DFT results

[r2SCAN] LaPdAu4 (space group P-6m2, no. 187): absorption of a small sphere in water (400 to 700 nm) = 23 μm²/μm³, absorption of a small sphere in water (700 to 1350 nm) = 5.7 μm²/μm³
[r2SCAN] CaHf(AsO4)2 (space group I-4m2, no. 119), temp. 600 K: lattice thermal conductivity = 3.8 W/(m K), isotopically pure lattice thermal conductivity = 3.8 W/(m K), lattice thermal conductivity in 100 nm grains = 3.1 W/(m K), lattice thermal diffusivity = 1.2 mm²/s, isochoric heat capacity = 3.06 MJ/(m³ K), heat capacity weighted anharmonic linewidth percent of frequency = 3.6
[r2SCAN] Ti2PtCu (space group P4/mmm, no. 123): unscreened plasma energy of free electrons = 5.12 eV, least unscreened plasma energy over polarisations = 5.04 eV, lowest plasmon = 12.87 eV, plasmonic quality −ε1/ε2 at 633 nm = 0.37, sunlight absorbed by an opaque piece = 37 %, daylight through a 10 nm film = 30 %
[r2SCAN] SrZr(AsO4)2 (space group C2/m, no. 12) (remark: has imaginary modes): most imaginary phonon frequency = -55 cm-1, highest phonon frequency = 964 cm-1, highest longitudinal phonon frequency at gamma = 951 cm-1
[r2SCAN] Ti3Nb3Sb2 (space group R32, no. 155): volume = 18.0 Å³/atom
[r2SCAN] Y5SiS4 (space group I4/m, no. 87), spin-orbit: if heavy: phonon-limited resistivity at 300 K along the best direction in r2SCAN, with any correction for spin-orbit coupling = 18.02 μΩ cm, ratio of the highest to the lowest resistivity by direction in r2SCAN, with any correction for spin-orbit coupling = 1.18, phonon-limited resistivity at 77 K by Ziman's formula = 2.81 μΩ cm, rise of the phonon-limited resistivity with temperature at 300 K in r2SCAN, with any correction for spin-orbit coupling = 0.371 % per K, Drude lifetime of the electrons at 300 K in r2SCAN, with any correction for spin-orbit coupling = 9.9 fs, plasma energy in r2SCAN, with any correction for spin-orbit coupling = 4.96 eV
[PBEsol] NaBeSb (space group P63/mmc): static dielectric constant = 14.6
[HSEsol] GaAl5SbAs5 (space group P3m1, no. 156): theoretical smallest direct gap = 0.899 eV, hole mass (harmonic mean over directions) = 0.282 m_e
[r2SCAN] ZrPdAs (space group P-62m, no. 189): absorption of a small sphere in water (400 to 700 nm) = 12 μm²/μm³, absorption of a small sphere in water (700 to 1350 nm) = 5.3 μm²/μm³
[HSE06] K5AuAs2 (space group R-3m, no. 166): density = 3.480 g/cm³, mean distance to the nearest neighbour = 3.088 Å, lattice constant a = 5.725 Å, lattice constant c = 27.35 Å, mean distance from the As site to its first shell of neighbours = 2.495 Å
[r2SCAN] Ga7AlO12 (space group P-1): shear modulus = 83.7 GPa, Young's modulus = 218 GPa, Poisson ratio = 0.30, density = 5.68 g/cm³, hydrostatic bulk modulus = 184 GPa, universal anisotropy index = 0.87
[r2SCAN+rVV10, harmonic] NiAs-type magnesium telluride, element: Te: lowest optical phonon at Γ (negative if imaginary) by r2SCAN = 95 cm⁻¹, highest phonon at Γ without the LO shift by r2SCAN = 311 cm⁻¹, lowest phonon among the waves that double the cell (negative if imaginary) by r2SCAN = 53 cm⁻¹, most imaginary phonon (negative, or 0 if there is none) by r2SCAN = 0 cm⁻¹, top of the phonon spectrum by r2SCAN = 311 cm⁻¹, mean phonon frequency by r2SCAN = 140 cm⁻¹